{"compound": "Cs2MgZnSTe2", "space_group": "Cm", "method": "LDA", "unit cell volume [Å³]": 463.3, "number of atoms in the cell": 14}
{"compound": "InB3P3As", "space_group": "Cm, no. 8", "method": "PET-OMat-S (machine-learned potential)", "unit cell volume [Å³]": 249.1, "number of formula units Z": 2, "volume per atom [Å³]": 15.57}
{"compound": "ScInO3", "space_group": "R3c, no. 161", "method": "r²SCAN", "unit cell volume (hexagonal axes) [Å³]": 367.2, "number of formula units Z": 6}
{"compound": "Na2Au2Se3S", "space_group": "Amm2, no. 38", "method": "PET-OMat-S (machine-learned potential)", "unit cell volume [Å³]": 394.5, "number of formula units Z": 2}
{"compound": "Pd3AuSn6", "space_group": "R-3m, no. 166", "method": "r²SCAN", "unit cell volume (hexagonal axes, Z = 3) [Å³]": 666.3}
{"compound": "corundum-type In2O3", "space_group": "R-3c", "method": "MACE-MPA-0 (machine-learned potential)", "unit cell volume (hexagonal axes, 30 atoms) [Å³]": 397.1, "volume per atom [Å³]": 13.24}
{"compound": "hexagonal LaBr3", "space_group": "P6_3/m, no. 176", "method": "PBE", "unit cell volume (8 atoms) [Å³]": 258.3}
{"compound": "PuMgBe2H8", "space_group": "P-3, no. 147", "method": "r²SCAN", "unit cell volume [Å³]": 112.9, "number of formula units Z": 1, "volume per atom [Å³]": 9.410}
{"compound": "Ba2PaPuO6", "space_group": "P2_1/c, no. 14", "method": "r2SCAN+U", "unit cell volume [Å³]": 348.6, "number of formula units Z": 2, "volume per atom [Å³]": 17.43}
{"compound": "Rh2SbTe6", "space_group": "P-3m1, no. 164", "method": "r2SCAN+rVV10", "unit cell volume [Å³]": 237.4, "number of formula units Z": 1}
{"compound": "Cd6S5Se", "space_group": "R3m, no. 160", "method": "PBEsol", "unit cell volume (hexagonal axes, 36 atoms) [Å³]": 913.3}
{"compound": "CaNiGa2", "space_group": "Cmcm, no. 63", "method": "PBEsol", "unit cell volume [Å³]": 279.7, "number of formula units Z": 4, "volume per atom [Å³]": 17.48}
{"compound": "LuRu2", "space_group": "Fd-3m, no. 227", "method": "r²SCAN", "unit cell volume [Å³]": 408.2, "number of atoms in the cell": 24}
{"compound": "SnPb3CGe3", "space_group": "P3m1", "method": "rMS-RPBEl", "unit cell volume [Å³]": 224.8, "number of atoms in the cell": 8, "volume per atom [Å³]": 28.10}
{"compound": "SnZnO2", "space_group": "P4mm, no. 99", "method": "PBE+D3(BJ)", "unit cell volume [Å³]": 66.78, "number of atoms in the cell": 4}
{"compound": "Mg8TiSi3O16", "space_group": "Pm, no. 6", "method": "PBEsol", "unit cell volume (Z = 1) [Å³]": 296.1}